crystal, space group, theory, result
Ce₇TcBr₁₂, R3̄, r2SCAN+U, energy above hull 0.0 meV/atom; states at Fermi level 0.41 per eV per atom; unenhanced Sommerfeld coefficient 19.2 mJ/(mol K²); density 4.59 g/cm³
Ba6GeO2, C2/m, r2SCAN+rVV10, energy above hull 73 meV/atom; cohesive energy 3.99 eV/atom; states at Fermi level 0.23 per eV per atom; unenhanced Sommerfeld coefficient 4.86 mJ/(mol K²); density 4.52 g/cm³
Mo4Ru, C2/m, r2SCAN, energy above hull 99 meV/atom; cohesive energy 5.68 eV/atom; states at Fermi level 0.62 per eV per atom; unenhanced Sommerfeld coefficient 7.30 mJ/(mol K²); density 10.55 g/cm³
Ba₇Mn₈V₂O₁₀F₂₃, Cmmm, r2SCAN+U, energy above hull 0.0 meV/atom; states at Fermi level 0.07 per eV per atom; unenhanced Sommerfeld coefficient 8.0 mJ/(mol K²); density 4.78 g/cm³
K₅ZnO₂Te, P4/mmm, r2SCAN+rVV10, energy above hull 22 meV/atom; cohesive energy 2.85 eV/atom; states at Fermi level 0.10 per eV per atom; unenhanced Sommerfeld coefficient 1.98 mJ/(mol K²); density 2.67 g/cm³; formation energy with spin-orbit coupling -1.237 eV/atom
TiNb₆In₂, C2/m, r2SCAN, energy above hull 67 meV/atom; cohesive energy 5.38 eV/atom; states at Fermi level 0.78 per eV per atom; unenhanced Sommerfeld coefficient 16.47 mJ/(mol K²); density 8.24 g/cm³
Mn₂Rh₆B, Fm3̄m, r2SCAN, energy above hull 13 meV/atom; cohesive energy 5.35 eV/atom; states at Fermi level 0.72 per eV per atom; unenhanced Sommerfeld coefficient 15.21 mJ/(mol K²); density 10.18 g/cm³
La8RuRhIr2, P2/m, r2SCAN, energy above hull 15 meV/atom; cohesive energy 5.35 eV/atom; states at Fermi level 0.76 per eV per atom; unenhanced Sommerfeld coefficient 21.5 mJ/(mol K²); density 7.12 g/cm³; formation energy with spin-orbit coupling -0.547 eV/atom
Hf₃TaRh₂, P4/mmm, r2SCAN, energy above hull 30 meV/atom; cohesive energy 6.93 eV/atom; states at Fermi level 0.57 per eV per atom; unenhanced Sommerfeld coefficient 8.04 mJ/(mol K²); density 14.16 g/cm³; formation energy with spin-orbit coupling -0.614 eV/atom
SrIr4In8, I4/mmm, r2SCAN, energy above hull 84 meV/atom; cohesive energy 4.08 eV/atom; states at Fermi level 0.52 per eV per atom; unenhanced Sommerfeld coefficient 16.0 mJ/(mol K²); density 11.27 g/cm³; formation energy with spin-orbit coupling -0.260 eV/atom
Mg₆AuGa₂, P6̄2m, r2SCAN, energy above hull 5 meV/atom; cohesive energy 2.43 eV/atom; states at Fermi level 0.35 per eV per atom; unenhanced Sommerfeld coefficient 7.47 mJ/(mol K²); density 4.55 g/cm³; formation energy with spin-orbit coupling -0.284 eV/atom
Ba₆CuIn₂N, C2/m, r2SCAN, energy above hull 74 meV/atom; cohesive energy 2.94 eV/atom; states at Fermi level 0.58 per eV per atom; unenhanced Sommerfeld coefficient 13.7 mJ/(mol K²); density 4.80 g/cm³
Hf₂TiAlC, P4/mmm, r2SCAN, energy above hull 87 meV/atom; cohesive energy 6.32 eV/atom; states at Fermi level 0.57 per eV per atom; unenhanced Sommerfeld coefficient 6.65 mJ/(mol K²); density 8.90 g/cm³; formation energy with spin-orbit coupling -0.594 eV/atom
LiYPd₂P₂, P3̄m1, r2SCAN, energy above hull 33 meV/atom; cohesive energy 4.48 eV/atom; states at Fermi level 0.39 per eV per atom; unenhanced Sommerfeld coefficient 5.46 mJ/(mol K²); density 6.44 g/cm³
HfZr₂Pt, Imm2, r2SCAN, energy above hull 125 meV/atom; cohesive energy 6.37 eV/atom; states at Fermi level 1.01 per eV per atom; unenhanced Sommerfeld coefficient 9.52 mJ/(mol K²); density 11.46 g/cm³; formation energy with spin-orbit coupling -0.510 eV/atom
La₃CrC₃, Cmcm, r2SCAN, energy above hull 48 meV/atom; cohesive energy 5.65 eV/atom; states at Fermi level 0.33 per eV per atom; unenhanced Sommerfeld coefficient 5.53 mJ/(mol K²); density 6.33 g/cm³